At the r2SCAN+rVV10 level, orthorhombic BaLaPdS<sub>3</sub> (Cmcm, no. 63) shows a unit-cell volume of 601.0 Å³, a number of formula units Z of 4 and a volume per atom of 25.04 Å³.

At the DFT-r2SCAN level, cubic Ba<sub>2</sub>IrO<sub>6</sub> (Fm-3m, no. 225) shows a unit cell volume (36 atoms) of 545.5 Å³.